Compound; Space group; System; Method; B_0 [GPa]
CrGe2; I4/mmm; -; HSE06 hybrid DFT; 170
MnIr4Ge6; I-42m, tetragonal; cell parameters taken from MnCo4Ge6; r2SCAN meta-GGA; 367
YCu4Au3O12; Im-3, cubic; -; r2SCAN meta-GGA; 200
Mg4HgS5; R3m, rhombohedral; -; r2SCAN meta-GGA; 59
V2OF4; C2/c; -; r²SCAN+U; 86
Ba3Rh2WO9; P63/mmc, hexagonal; -; r2SCAN meta-GGA; 144
perovskite LuGaO3; -; -; r2SCAN meta-GGA; 208
Ta3NbMo4; Im-3m; -; PET-OMat-S (machine-learned potential); 219
InGaN2; I-42d, tetragonal; -; r2SCAN meta-GGA; 166
Hf3RuCd2; P4/mmm, tetragonal; -; PET-OMat-S (machine-learned potential); 106
CaTi2O4; Pmmn, orthorhombic; -; r²SCAN+U; 125
Ba2Sb2O2Se3; C2/m, monoclinic; -; r²SCAN+rVV10; 41